Simulation summary

compound & space group & system & functional & remark & result \\
\hline
NiPt$_7$ & Fm$\bar{3}$m & - & r²SCAN & - & mass density 19.90 g/cm³; energy relative to the most stable decomposition products 5 meV per atom; cohesion energy 5.58 eV per atom \\
B20 PtAl & - & - & r2SCAN + spin-orbit coupling & The undoped crystal's own electrons and holes change the coefficient by 10 μV/K or more up to 10²¹ per cm³ at 300 K, up to 10²¹ at 600 K and up to 10²¹ at 900 K, and the second set's often at heavier doping and lower temperature too. Those values hang on the overlap, and on giving electrons and holes the same relaxation time. HSE06 gives these bands no gap & undoped Seebeck coefficient at room temperature 20 μV/K; undoped Seebeck coefficient at 600 K 34 μV/K; undoped Seebeck coefficient at 900 K 40 μV/K \\
AgBiS2 & R-3m & F on S's site, in the growth that favours it most & r2SCAN with HSE06 band edges & further charges may be stable & formation energy E$_f$ of the defect with charge +1 for a Fermi level at the top of the valence band 0.15 eV; formation energy E$_f$ of the defect with charge -1 for a Fermi level at the top of the valence band 2.18 eV \\
ZrV$_5$O$_3$ & P31m & on the lattice of ZrAg5O3 & r²SCAN & - & average distance from each atom to its closest neighbor 2.229 Å; first-shell ⟨d⟩ at the V site 2.861 Å \\
SrInN(100) surface & P4/nmm & 3.8 Å film & HSE & doubtful: this k-mesh is coarse for a metal & surface IP 2.94 eV \\
Sr2ZrTaO6 & Fm-3m & - & MACE-MPA-0 (machine-learned potential) & - & polycrystalline shear modulus in the Voigt-Reuss-Hill approximation 71.29 GPa; Hill Young's modulus E$_H$ 186.2 GPa; elastic stiffness constant C$_{11}$ 305.5 GPa; elastic stiffness constant C$_{12}$ 86.68 GPa; elastic stiffness constant C$_{44}$ 53.16 GPa; ν$_{VRH}$ 0.306 \\
SrPdZn$_2$Ge & Imm2 & - & r²SCAN & - & interband ε$_2$ at 3 eV 8.1; interband ε$_2$ at 5 eV 6.3 \\
Sc3CS2 & C2/m & - & r²SCAN & metallic, and in good metals electrons carry most of the heat & Pugh ratio (K/G) 1.36; P-wave velocity V$_P$ 8.10 km/s; transverse elastic wave velocity v$_t$ 4.93 km/s; average sound velocity 5.45 km/s; Debye temperature T$_D$ 643 K; κ$_L$,min 1.6 W/(m·K) \\
In$_2$Se$_5$ & Cc & at 300 K & r2SCAN+rVV10 & - & κ$_L$ along a 2.0 W/(m·K); lattice thermal conductivity along [010] 0.67 W/(m·K); lattice thermal conductivity along [001] 0.45 W/(m·K) \\
a-Hf$_{0.7}$Tb$_{0.3}$O$_{1.85}$/GaN gate stack & - & - & dielectric-dependent PBE0 & a learned potential made the glass; 4f levels left out & computed forbidden gap width of the dielectric 6.053 eV \\
EuNpN$_3$ & Imma & - & r²SCAN & - & reflectance at 450 nm 36 %; reflectance at 550 nm 36 %; reflectance at 633 nm 34 %; reflectance at 650 nm 34 % \\
TaPtS$_4$ & P2/m & at 0.5 GPa & HSE06+D3(BJ) & - & computed bandgap energy 0.00 eV \\
(NH$_4$)$_2$K$_{10}$NaZn$_6$RhF$_{28}$ & P1 & - & HSE & - & computed band gap in the presence of spin-orbit coupling 4.44 eV \\
PdSn$_5$ & I4/mcm & - & r²SCAN & - & K$_0$ 56 GPa \\
LaNi2Al10 & Cmcm & - & r²SCAN & - & E$_{form}$ -0.36 eV per atom \\
Ac$_2$CuOsO$_8$ & P$\bar{1}$ & - & HSE & - & size of the largest magnetic moment inside any copper atomic sphere 0.62 μ_B \\